First-principles data

Formula	Symmetry	Theory	Result
C22H20CuN4O6	P-1	r²SCAN+rVV10	N 2p orbital occupancy per atom 3.3; barycentre of the filled part of the N 2p band referenced to the valence band edge Ev -4.50 eV; H 1s orbital occupancy per atom 0.6; barycentre of the filled part of the H 1s band referenced to the valence band edge Ev -5.66 eV; Cu 3d orbital occupancy per atom 9.3; barycentre of the filled part of the Cu 3d band referenced to the valence band edge Ev -2.41 eV
Ca6ScS8	Fm-3m	DFT (r2SCAN)	Sc 3d orbital occupancy per atom 1.6; S 3p orbital occupancy per atom 5.2; occupied S 3p band center relative to the Fermi level -1.31 eV
pyrochlore Ir2In2O7	-	DFT (r2SCAN)	O 2p orbital occupancy per atom 4.9; occupied O 2p band center relative to the Fermi level -4.61 eV
V3Te4Se2	C2/m	r²SCAN+rVV10	V 3d orbital occupancy per atom 3.9; occupied V 3d band center relative to the Fermi level -1.78 eV; Te 5s orbital occupancy per atom 1.9; occupied Te 5s band center relative to the Fermi level -11.22 eV; Te 5p orbital occupancy per atom 4.3; occupied Te 5p band center relative to the Fermi level -2.87 eV